First-principles data

Zn4GaSn (F-43m) was studied in DFT (r2SCAN), where its field gradient Vzz (Zn) equals -3.12 ×10²¹ V/m², its field gradient's asymmetry (Zn) equals 0.00, its quadrupole coupling size (Zn) equals 9.21 MHz, its highest NQR line (Zn) equals 2.76 MHz, its field gradient Vzz (Ga) equals 0.00 ×10²¹ V/m² and its field gradient Vzz (Sn) equals 0.00 ×10²¹ V/m².

Within DFT (r2SCAN), tetragonal WNi₆Ag (P4/mmm, #123) is found to have a field gradient Vzz (W) of 0.96 ×10²¹ V/m², a field gradient's asymmetry (W) of 0.00, a field gradient Vzz (Ag) of 1.19 ×10²¹ V/m² and a field gradient's asymmetry (Ag) of 0.00.